Simulation summary

Within r²SCAN, antifluorite lithium telluride is found to have an averaged Li self-IFC of 33 N/m and an averaged Te self-IFC of 70 N/m.
AgRb2Sb in Cmcm was studied in r2SCAN+rVV10, where its averaged Rb self-IFC equals 24 N/m, its averaged Ag self-IFC equals 59 N/m and its averaged Sb self-IFC equals 83 N/m.
Within r2SCAN+rVV10, Bi2Se5Sn2 in P-3m1 is found to have an averaged Bi self-IFC of 81 N/m, an averaged Sn self-IFC of 48 N/m and an averaged Se self-IFC of 65 N/m.
C3Ca3Se in P1 was studied in r²SCAN, where its averaged Ca self-IFC equals 94 N/m, its averaged C self-IFC equals 424 N/m and its averaged Se self-IFC equals 93 N/m.
Within r²SCAN, pentlandite-type Co8RuS8 is found to have an averaged Co self-IFC of 226 N/m, an averaged Ru self-IFC of 239 N/m and an averaged S self-IFC of 225 N/m.
Within r2SCAN+rVV10, ordered Mg0.5Hg0.5Se in P3m1 is found to have an averaged Mg self-IFC of 93 N/m, an averaged Hg self-IFC of 72 N/m and an averaged Se self-IFC of 109 N/m.
Within r2SCAN+rVV10, Cu2BeGeTe4 in I-4 is found to have an averaged Cu self-IFC of 77 N/m, an averaged Be self-IFC of 99 N/m, an averaged Ge self-IFC of 158 N/m and an averaged Te self-IFC of 136 N/m.
zircon-type CrEuO4 was studied in r²SCAN, where its averaged Eu self-IFC equals 132 N/m, its averaged Cr self-IFC equals 862 N/m and its averaged O self-IFC equals 216 N/m.